Calculated properties

When CaAlSnGe2 in Cm is calculated with HSE06, the unit-cell volume is 241.6 Å³, the number of formula units Z is 2 and the volume per atom is 24.16 Å³.

When Ga2Si2O7 in Fd-3m is calculated with MACE-MPA-0 (machine-learned potential), the volume of the conventional unit cell (88 atoms) is 782.4 Å³ and the volume per atom is 8.891 Å³.

When SrO in P4/nmm is calculated with rev-vdW-DF2, the cell volume V is 67.99 Å³, the number of atoms in the cell is 4 and the volume per atom is 17.00 Å³.

When Sr2CrSnO6 in C2/m is calculated with r²SCAN+U, the volume of the conventional unit cell (Z = 2) is 244.8 Å³.

When Ba3Ga3Ge2NbO14 in P321 is calculated with PBEsol, the cell volume is 334.2 Å³ and the number of formula units Z is 1.

When LiTaAl2 in P4/mmm is calculated with PBEsol, the volume of the unit cell (Z = 1) is 60.76 Å³ and the volume per atom is 15.19 Å³.

When layered perovskite La2Ti2O7 in P21 is calculated with BLYP, the cell volume V (44 atoms) is 599.7 Å³.

We ran LAK on As in Pm-3m and found that its volume of the conventional unit cell is 20.53 Å³, its number of atoms in the cell is 1 and its volume per atom is 20.53 Å³.

When ZnSbO2Cl in Cmcm is calculated with r²SCAN+D4, the unit-cell volume is 426.4 Å³, the number of atoms in the cell is 20 and the volume per atom is 21.32 Å³.

We ran r2SCAN on Pb2YSbO6 in Fm-3m and found that its cell volume is 578.4 Å³, its number of formula units Z is 4 and its volume per atom is 14.46 Å³.

When CaYS2 in P4/mmm is calculated with PBEsol, the unit cell volume is 84.03 Å³, the number of atoms in the cell is 4 and the volume per atom is 21.01 Å³.

We ran r²SCAN-L on ordered Sc0.6In0.4N in C2/m and found that its unit cell volume is 238.9 Å³ and its number of atoms in the cell is 20.

When Li2ZrN2 in P-3m1 is calculated with PBE, the cell volume is 51.12 Å³ and the number of formula units Z is 1.

We ran r²SCAN+U on TiV2O6 in Cm and found that its unit cell volume is 196.7 Å³ and its number of atoms in the cell is 18.

When rutile (TiO2) is calculated with PET-OMAD-S (machine-learned potential), the conventional cell volume (6 atoms) is 61.90 Å³ and the volume per atom is 10.32 Å³.

We ran HSE06+D3 on Hg3(AsO4)I in Pc and found that its unit cell volume is 311.2 Å³ and its number of formula units Z is 2.

We ran r2SCAN on InS in P63mc and found that its unit cell volume is 110.6 Å³ and its number of atoms in the cell is 4.

When Na2CdSiSe3S in Cm is calculated with AM05, the unit-cell volume (16 atoms) is 370.5 Å³.

We ran PBEsol on Sc2Ir3Si4 in Cmce and found that its unit-cell volume is 539.3 Å³, its number of formula units Z is 4 and its volume per atom is 14.98 Å³.

We ran r2SCAN on ScZn2Ga in P4/mmm and found that its volume of the unit cell (4 atoms) is 65.76 Å³ and its volume per atom is 16.44 Å³.

When Y2MoO5 in I4/m is calculated with r2SCAN, the unit cell volume (Z = 4) is 422.1 Å³ and the volume per atom is 13.19 Å³.

We ran r2SCAN on Pd2SbTe2 in C2/m and found that its unit cell volume (10 atoms) is 231.6 Å³ and its volume per atom is 23.16 Å³.

We ran MACE-MPA-0 (machine-learned potential) on NbMo in Cmmm and found that its cell volume V is 67.14 Å³ and its number of atoms in the cell is 4.

When Hf5ZrSi3 in Amm2 is calculated with TM, the unit cell volume is 336.1 Å³, the number of atoms in the cell is 18 and the volume per atom is 18.67 Å³.